DFT results

| Crystal | Space group | Theory | Remark | Result |
|---|---|---|---|---|
| BeCdSnO4 | P-421m | DFT-r2SCAN | - | cell volume 177.4 Å³; number of atoms in the cell 14 |
| CdCu3O4 | #156 | DFT-PBE | - | cell volume (Z = 1) 103.0 Å³ |
| K3MnCo2F9 | #194 | PBE+U | - | cell volume 456.0 Å³; number of atoms in the cell 30 |
| Rb10Cd2O7 | #2 | DFT-r2SCAN | - | unit cell volume (19 atoms) 486.6 Å³; volume per atom 25.61 Å³ |
| CSi3 | P-4m2 | PET-MAD-S 1.6 (machine-learned potential) | - | unit cell volume (Z = 1) 57.94 Å³ |
| KBeAsO4 | I-4 | DFT-r2SCAN | - | unit-cell volume (14 atoms) 194.6 Å³ |
| MgZr12C8O8 | #166 | DFT-r2SCAN | - | volume of the conventional unit cell (hexagonal axes, Z = 3) 1159 Å³ |
| LuAgTe2 | #113 | r2SCAN+rVV10 | - | unit-cell volume (Z = 2) 224.5 Å³ |
| hcp Hf | P63/mmc | DFT-PBEsol | - | volume of the conventional unit cell 43.06 Å³; number of atoms in the cell 2 |
| Li3Sb | Fm-3m | WC | - | unit-cell volume (16 atoms) 276.6 Å³; volume per atom 17.29 Å³ |
| In5Sb | #111 | r2SCAN+rVV10 | - | volume of the conventional unit cell 159.5 Å³; number of formula units Z 1 |
| Y3GaAlN5 | I4mm | DFT-HSE06 | - | unit cell volume (Z = 2) 258.0 Å³; volume per atom 12.90 Å³ |
| Pt2Ga3 | #164 | DFT-r2SCAN | - | unit cell volume 81.80 Å³; number of formula units Z 1 |
| LuCuAl4 | I4/mmm | DFT-r2SCAN | - | cell volume V 392.4 Å³; number of formula units Z 4 |
| TiAu4Al3 | #123 | DFT-r2SCAN | - | unit-cell volume 130.1 Å³; number of atoms in the cell 8 |
| Be3Hg2ZnSe6 | P3m1 | SevenNet-l3i5+D3(BJ) (machine-learned potential) | - | unit cell volume (12 atoms) 259.0 Å³ |
| NbCoNiAl | #216 | DFT-r2SCAN | doubtful | cell volume (Z = 4) 211.3 Å³ |
| SnSiGe2 | #8 | DFT-PBE | - | volume of the conventional unit cell 206.6 Å³; number of formula units Z 2 |
| Ta4CrFe3 | P4/mmm | MACE-MPA-0 (machine-learned potential) | - | unit cell volume 115.3 Å³; number of formula units Z 1; volume per atom 14.41 Å³ |
| Cd3MgSe3Te | P3m1 | PBEsol+D3(BJ) | - | unit cell volume 225.7 Å³; number of formula units Z 1 |
| Ga2SeS | #156 | PBE+D3(BJ) | - | unit cell volume 369.9 Å³; number of atoms in the cell 16 |
| Sn2Zn2Se3Te | P4/mmm | DFT-PBEsol | - | unit-cell volume 188.3 Å³; number of formula units Z 1 |
| hexagonal close-packed Ru | - | DFT (LDA) | - | unit cell volume 26.42 Å³; number of atoms in the cell 2 |
| Zr2Ni2Sn | #136 | DFT-r2SCAN | - | cell volume V 340.6 Å³; number of formula units Z 4; volume per atom 17.03 Å³ |